{"compound": "Sn₂Cu₂Ba", "space_group": "No. 129", "method": "r2SCAN", "absorption cross section per unit volume of a small sphere in water from 400 to 700 nm [μm²/μm³]": 22, "absorption cross section per unit volume of a small sphere in water from 700 to 1350 nm [μm²/μm³]": 7.0}
{"compound": "Mg4Pt3Au", "space_group": "R-3m", "method": "r2SCAN", "absorption cross section per unit volume of a small sphere in water from 400 to 700 nm [μm²/μm³]": 21, "absorption cross section per unit volume of a small sphere in water from 700 to 1350 nm [μm²/μm³]": 3.0}
{"compound": "Pt (platinum)", "space_group": "No. 194", "method": "r2SCAN", "absorption cross section per unit volume of a small sphere in water from 400 to 700 nm [μm²/μm³]": 12, "absorption cross section per unit volume of a small sphere in water from 700 to 1350 nm [μm²/μm³]": 1.8}
{"compound": "Ga₅PtY₃", "space_group": "No. 189", "method": "r2SCAN", "absorption cross section per unit volume of a small sphere in water from 400 to 700 nm [μm²/μm³]": 10, "absorption cross section per unit volume of a small sphere in water from 700 to 1350 nm [μm²/μm³]": 3.9}
{"compound": "Cu5P", "space_group": "Cmmm", "method": "r2SCAN", "absorption cross section per unit volume of a small sphere in water from 400 to 700 nm [μm²/μm³]": 21, "absorption cross section per unit volume of a small sphere in water from 700 to 1350 nm [μm²/μm³]": 5.0}
{"compound": "SnZn₂La₃", "space_group": "No. 164", "method": "r2SCAN", "absorption cross section per unit volume of a small sphere in water from 400 to 700 nm [μm²/μm³]": 17, "absorption cross section per unit volume of a small sphere in water from 700 to 1350 nm [μm²/μm³]": 5.0}
{"compound": "Zn₂Y₂Si₃", "space_group": "No. 63", "method": "r2SCAN", "absorption cross section per unit volume of a small sphere in water from 400 to 700 nm [μm²/μm³]": 13, "absorption cross section per unit volume of a small sphere in water from 700 to 1350 nm [μm²/μm³]": 4.4}
{"compound": "GaIr₆Fe", "space_group": "No. 123", "method": "r2SCAN", "absorption cross section per unit volume of a small sphere in water from 400 to 700 nm [μm²/μm³]": 9.4, "absorption cross section per unit volume of a small sphere in water from 700 to 1350 nm [μm²/μm³]": 2.7}
{"compound": "Pd₄Sc₃Ca", "space_group": "No. 123", "method": "r2SCAN", "absorption cross section per unit volume of a small sphere in water from 400 to 700 nm [μm²/μm³]": 35, "absorption cross section per unit volume of a small sphere in water from 700 to 1350 nm [μm²/μm³]": 5.2}
{"compound": "Y₃SbTe₂", "space_group": "No. 71", "method": "r2SCAN+rVV10", "absorption cross section per unit volume of a small sphere in water from 400 to 700 nm [μm²/μm³]": 12, "absorption cross section per unit volume of a small sphere in water from 700 to 1350 nm [μm²/μm³]": 23}
{"compound": "ThPu2C2", "space_group": "R-3m", "method": "r2SCAN", "absorption cross section per unit volume of a small sphere in water from 400 to 700 nm [μm²/μm³]": 18, "absorption cross section per unit volume of a small sphere in water from 700 to 1350 nm [μm²/μm³]": 5.3}
{"compound": "CoHfSi₂", "space_group": "No. 71", "method": "r2SCAN", "absorption cross section per unit volume of a small sphere in water from 400 to 700 nm [μm²/μm³]": 12, "absorption cross section per unit volume of a small sphere in water from 700 to 1350 nm [μm²/μm³]": 6.3}
{"compound": "Tl₂YBa", "space_group": "No. 123", "method": "r2SCAN", "absorption cross section per unit volume of a small sphere in water from 400 to 700 nm [μm²/μm³]": 21, "absorption cross section per unit volume of a small sphere in water from 700 to 1350 nm [μm²/μm³]": 5.9}
{"compound": "Hf3InC2", "space_group": "P63/mmc", "method": "r2SCAN", "absorption cross section per unit volume of a small sphere in water from 400 to 700 nm [μm²/μm³]": 15, "absorption cross section per unit volume of a small sphere in water from 700 to 1350 nm [μm²/μm³]": 6.5}
{"compound": "Sr2FeTiO6", "space_group": "Fm-3m", "method": "r2SCAN+U", "absorption cross section per unit volume of a small sphere in water from 400 to 700 nm [μm²/μm³]": 4.7, "absorption cross section per unit volume of a small sphere in water from 700 to 1350 nm [μm²/μm³]": 23}
{"compound": "Sc₄SeS₂", "space_group": "No. 166", "method": "r2SCAN", "absorption cross section per unit volume of a small sphere in water from 400 to 700 nm [μm²/μm³]": 31, "absorption cross section per unit volume of a small sphere in water from 700 to 1350 nm [μm²/μm³]": 7.2}
{"compound": "Pd₅SrAs₂", "space_group": "No. 71", "method": "r2SCAN", "absorption cross section per unit volume of a small sphere in water from 400 to 700 nm [μm²/μm³]": 22, "absorption cross section per unit volume of a small sphere in water from 700 to 1350 nm [μm²/μm³]": 8.1}
{"compound": "La2SbS", "space_group": "R-3m", "method": "r2SCAN+rVV10", "absorption cross section per unit volume of a small sphere in water from 400 to 700 nm [μm²/μm³]": 13, "absorption cross section per unit volume of a small sphere in water from 700 to 1350 nm [μm²/μm³]": 14}
{"compound": "Rh2GaAl8", "space_group": "C2/m", "method": "r2SCAN", "absorption cross section per unit volume of a small sphere in water from 400 to 700 nm [μm²/μm³]": 8.7, "absorption cross section per unit volume of a small sphere in water from 700 to 1350 nm [μm²/μm³]": 4.0}
{"compound": "AlAu₄Ba₂Si₃", "space_group": "No. 115", "method": "r2SCAN", "absorption cross section per unit volume of a small sphere in water from 400 to 700 nm [μm²/μm³]": 20, "absorption cross section per unit volume of a small sphere in water from 700 to 1350 nm [μm²/μm³]": 7.5}
{"compound": "IrRhSr₂Ge₂", "space_group": "No. 72", "method": "r2SCAN+rVV10", "absorption cross section per unit volume of a small sphere in water from 400 to 700 nm [μm²/μm³]": 21, "absorption cross section per unit volume of a small sphere in water from 700 to 1350 nm [μm²/μm³]": 9.0}
{"compound": "Ga₄InPt", "space_group": "No. 11", "method": "r2SCAN", "absorption cross section per unit volume of a small sphere in water from 400 to 700 nm [μm²/μm³]": 9.0, "absorption cross section per unit volume of a small sphere in water from 700 to 1350 nm [μm²/μm³]": 2.3}
{"compound": "Al₈Cu₂Co", "space_group": "No. 12", "method": "r2SCAN", "absorption cross section per unit volume of a small sphere in water from 400 to 700 nm [μm²/μm³]": 9.5, "absorption cross section per unit volume of a small sphere in water from 700 to 1350 nm [μm²/μm³]": 3.0}
{"compound": "Mo2Rh6Pt", "space_group": "Fmmm", "method": "r2SCAN", "absorption cross section per unit volume of a small sphere in water from 400 to 700 nm [μm²/μm³]": 6.6, "absorption cross section per unit volume of a small sphere in water from 700 to 1350 nm [μm²/μm³]": 2.0}
{"compound": "Al₄GaPd₃La₂", "space_group": "No. 115", "method": "r2SCAN", "absorption cross section per unit volume of a small sphere in water from 400 to 700 nm [μm²/μm³]": 24, "absorption cross section per unit volume of a small sphere in water from 700 to 1350 nm [μm²/μm³]": 5.4}
{"compound": "Al₂ZnPdIr₂Zr₃", "space_group": "No. 38", "method": "r2SCAN", "absorption cross section per unit volume of a small sphere in water from 400 to 700 nm [μm²/μm³]": 13, "absorption cross section per unit volume of a small sphere in water from 700 to 1350 nm [μm²/μm³]": 5.1}
{"compound": "TaTi₇C₈", "space_group": "No. 225", "method": "r2SCAN", "absorption cross section per unit volume of a small sphere in water from 400 to 700 nm [μm²/μm³]": 9.9, "absorption cross section per unit volume of a small sphere in water from 700 to 1350 nm [μm²/μm³]": 5.7}
{"compound": "Zn₃Nb₃N", "space_group": "No. 227", "method": "r2SCAN", "absorption cross section per unit volume of a small sphere in water from 400 to 700 nm [μm²/μm³]": 13, "absorption cross section per unit volume of a small sphere in water from 700 to 1350 nm [μm²/μm³]": 4.9}
{"compound": "Zn₂Au₂Li", "space_group": "No. 12", "method": "r2SCAN", "absorption cross section per unit volume of a small sphere in water from 400 to 700 nm [μm²/μm³]": 16, "absorption cross section per unit volume of a small sphere in water from 700 to 1350 nm [μm²/μm³]": 2.7}
{"compound": "La2Pt4Al3", "space_group": "Cmce", "method": "r2SCAN", "absorption cross section per unit volume of a small sphere in water from 400 to 700 nm [μm²/μm³]": 17, "absorption cross section per unit volume of a small sphere in water from 700 to 1350 nm [μm²/μm³]": 5.5}
{"compound": "Rh₃Ti₂", "space_group": "No. 139", "method": "r2SCAN", "absorption cross section per unit volume of a small sphere in water from 400 to 700 nm [μm²/μm³]": 8.4, "absorption cross section per unit volume of a small sphere in water from 700 to 1350 nm [μm²/μm³]": 5.1}
{"compound": "GaFeHf₂", "space_group": "No. 123", "method": "r2SCAN", "absorption cross section per unit volume of a small sphere in water from 400 to 700 nm [μm²/μm³]": 10, "absorption cross section per unit volume of a small sphere in water from 700 to 1350 nm [μm²/μm³]": 4.4}